First-principles data

According to r2SCAN meta-GGA, Ta$_{2}$Ni$_{3}$Si Laves phase has a volume of the unit cell of 154.0 Å³ and a number of formula units Z of 2.
According to r²SCAN+rVV10, NaCl-type CeN has a unit-cell volume of 129.4 Å³, a number of atoms in the cell of 8 and a volume per atom of 16.17 Å³.
According to PET-OMat-S (machine-learned potential), monoclinic BaSrMg$_{2}$Zn$_{4}$Ge$_{4}$ in No. 12 has a unit cell volume of 524.7 Å³ and a number of atoms in the cell of 24.
At the r²SCAN+D3(BJ) level, monoclinic Hf$_{3}$ZrTiSe$_{10}$ in No. 8 shows a unit cell volume of 739.7 Å³, a number of formula units Z of 2 and a volume per atom of 24.66 Å³.
According to vdW-DF2, monoclinic Tl$_{2}$Hg$_{3}$S$_{4}$ in No. 15 (remark: it relaxed far from the starting structure) has a unit cell volume of 1143 Å³ and a number of formula units Z of 4.
At the SevenNet-l3i5 (machine-learned potential) level, tetragonal Ni$_{4}$Zn$_{3}$Al in No. 139 shows a unit cell volume of 193.5 Å³ and a number of atoms in the cell of 16.
According to r²SCAN+rVV10, monoclinic PoSe$_{2}$ in No. 12 has a cell volume of 174.9 Å³ and a number of formula units Z of 2.
At the r²SCAN+U level, orthorhombic BaNiO2 in Pmmm shows a volume of the unit cell (Z = 1) of 61.56 Å³ and a volume per atom of 15.39 Å³.
At the r2SCAN meta-GGA level, triclinic Sc$_{2}$GeTe$_{4}$ in No. 2 shows a unit cell volume of 210.3 Å³, a number of atoms in the cell of 7 and a volume per atom of 30.05 Å³.
According to DFT (PBEsol), trigonal Mn$_{2}$RuC$_{6}$As$_{6}$ in No. 162 has a conventional cell volume (Z = 1) of 300.7 Å³ and a volume per atom of 20.05 Å³.
At the r2SCAN meta-GGA level, tetragonal MgTi$_{2}$Mo in No. 123 shows a unit cell volume (4 atoms) of 70.95 Å³ and a volume per atom of 17.74 Å³.
At the revPBE level, CoP2 in P21/c shows a volume of the conventional unit cell (Z = 4) of 159.1 Å³.
At the SevenNet-l3i5 (machine-learned potential) level, hexagonal Sr$_{2}$Ag$_{5}$Cd$_{5}$ in No. 187 shows a conventional cell volume of 291.1 Å³, a number of formula units Z of 1 and a volume per atom of 24.26 Å³.
At the r2SCAN meta-GGA level, orthorhombic Sr$_{2}$CdZn$_{3}$ in No. 44 shows a unit cell volume of 319.4 Å³ and a number of atoms in the cell of 12.
At the r2SCAN meta-GGA level, monoclinic Rb$_{2}$W$_{2}$O$_{7}$ in No. 15 shows a unit cell volume of 865.5 Å³, a number of atoms in the cell of 44 and a volume per atom of 19.67 Å³.
At the r²SCAN+D3(BJ) level, triclinic C$_{4}$H$_{8}$N$_{3}$O$_{4}$P in No. 1 shows a unit cell volume of 185.5 Å³ and a number of atoms in the cell of 20.